First-principles data

sodium manganese scandium sulfide Na₂MnSc₂S₆ (space group C2/m, #12) | hybrid DFT (HSE06) | theoretical least direct gap: 1.29 eV
Sr₃Cr(BO₃)₃ (space group R-3, #148) | r2SCAN+U | mean phonon frequency (Sr): 142 cm-1 | mean phonon frequency (Cr): 315 cm-1 | mean phonon frequency (B): 893 cm-1 | mean phonon frequency (O): 484 cm-1
intermetallic CrMnCo₄Al₂ (space group P4/mmm, #123) | DFT (r2SCAN) | formation energy: -0.30 eV/atom
Ag₂TeO₄ (silver tellurate) (space group Pbam, #55) | DFT (r2SCAN) | shear modulus: 17.2 GPa | Young's modulus: 48.8 GPa | Poisson ratio: 0.42 | density: 7.17 g/cm³ | hydrostatic bulk modulus: 97.3 GPa | universal anisotropy index: 5.5